With r2SCAN meta-GGA, we obtain for the (100) surface of Hf3NbO (space group Pm-3m) (ending in Hf2O over HfNb) an electron work function of 3.2 eV.
Calculations on C2H3CuN4 (space group P21/c) with r2SCAN+rVV10 (remark: without LO-TO splitting) yield a highest optical phonon frequency at Γ of 3559 1/cm.